* W2IrCo (I4/mmm): PBEsol C13 227.2 GPa, C33 558.0 GPa, C44 207.4 GPa, Poisson's ratio (Voigt–Reuss–Hill average) 0.289, speed of sound (longitudinal, polycrystalline) 5.446 km s⁻¹, shear sound speed (polycrystalline) 2.967 km s⁻¹
* PbGeO3 (Pm-3m): r2SCAN stiffness matrix element C11 301 GPa, stiffness matrix element C12 139 GPa, stiffness matrix element C44 157 GPa
* Hg2CdTeSe2 (Cmc2_1), hole-type charge carriers: HSE06+SOC thermoelectric power at 900 K and a carrier density of 1e+18 cm⁻³ -136 μV/K, thermoelectric power at 900 K and a carrier density of 1e+19 cm⁻³ 206 μV/K, thermoelectric power at 900 K and a carrier density of 1e+20 cm⁻³ 238 μV/K, thermoelectric power at 900 K and a carrier density of 1e+21 cm⁻³ 91 μV/K
* chalcopyrite AgAlS2 (I-42d), interstitial Al: r2SCAN with HSE06 band edges ZPL of the conduction-band-to-defect transition (initial charge state +2) 1.60 eV, reorganisation energy λ for electron capture by a centre of charge +2 0.78 eV, emission maximum assuming radiative electron capture by a center of charge +2 0.82 eV, emission FWHM at 300 K for electron capture in charge state +2 0.49 eV
* LiTiI4 (P2/m): r2SCAN+U+rVV10 electron effective mass m* 8.20 m_e
* Rb2MnS2 (Ibam), Mn–Rb antisite pair, charge: 0: r2SCAN+rVV10 E_f (close antisite pair) 3.07 eV
* BaSm2NiO5 (Immm), at 300 K: r2SCAN+U upper cut-off frequency enclosing 50% of the integrated spectral thermal conductivity κ(ω) 66 cm^-1, upper cut-off frequency enclosing 90% of the integrated spectral thermal conductivity κ(ω) 280 cm^-1
* Ga2S3 (P2_1/c): r2SCAN shifted to the HSE06 gap direct absorption onset at α = 1 μm⁻¹ 3.67 eV, theoretical blueshift of the absorption onset from the bandgap 0.18 eV, direct absorption onset at α = 10 μm⁻¹ 4.08 eV, 589 nm absorption coefficient due to k-conserving transitions 0.00 per μm, ideal PCE at 0.5 μm absorber thickness (direct transitions only) 0.7 %
* CrF5 (Pnma): r2SCAN+U+rVV10 average volume per atom 13 Å3/atom
* La2TeS2 (P-3m1), electron transport: HSE06+SOC (PF/τ)_max (300 K) 6.1 ×10¹⁰ W/(m K² s), (PF/τ)_max (600 K) 17 ×10¹⁰ W/(m K² s), (PF/τ)_max (900 K) 32 ×10¹⁰ W/(m K² s)
* TiIrCu (Cmcm): PBEsol lowest zone-center optical phonon frequency (negative if imaginary) 17.83 cm^-1
* Sc3ZrMn8 (P1): r2SCAN net spin moment 0.1 μB/atom
* CsPt2S3 (R-3m): r2SCAN+rVV10 E_above_hull 0.0 meV/atom, cohesive energy 4.53 eV per atom, density ρ 6.80 g/cm³, spin-orbit-corrected formation energy per atom -0.806 eV per atom
* Al3CO2 (P2_1/c): r2SCAN+rVV10 theoretical minimum vertical gap between the valence and conduction bands 3.33 eV
* VMo (Imma): HSE06 N(E) within ~0.2 eV of EF 0.580 states/eV per atom, ⟨vF⟩ 5.986 10⁵ m/s
* WRu2Si (P4/mmm): PBEsol enthalpy of formation -0.4 eV per atom
* ordered ZnGeP1.5Sb0.5 (C2), -2.4% uniaxial strain along [010]: PBEsol average volume per atom 21 Å3/atom
* CaCuF4 (I4/mcm), neutral missing F atom, F-rich: r2SCAN E_f (unrelaxed) 4.84 eV
* CmH2Br (R-3m): r2SCAN+rVV10 Cm–H nearest-neighbor distance 2.23 angstrom, Cm–Br nearest-neighbor distance 2.96 angstrom
* PdAu4In2 (Cmmm): r2SCAN Pd-4d N(EF) per eV per Pd atom 0.23, Au-5d N(EF) per eV per Au atom 0.14, In-5s N(EF) per eV per In atom 0.083, In-5p N(EF) per eV per In atom 0.47
* Sr2ScHO3 (P4/nmm): r2SCAN enthalpy of formation -2.8 eV per atom
* MoCu3S4 (P-42m): PBEsol+DMFT largest lasting magnetic moment of any d shell in the paramagnetic regime 0.587 Bohr magnetons, highest instantaneous on-site magnetic moment of the d electrons 1.825 Bohr magnetons, QP mass enhancement 1.529
* Mo2N(101) (anti-anatase structure) covered by Pt(001): r2SCAN+rVV10 (remark: this method failed its lab check) W_sep 3.94 J/m^2, work of adhesion Wad (at most 2γ_metal) 3.94 J/m^2, contact angle 55 degrees
* Y5AsTe4 (I4/mmm): r2SCAN+rVV10 real part of the dielectric function at 633 nm 2.4, imaginary part of the dielectric constant at a wavelength of 633 nm 5.8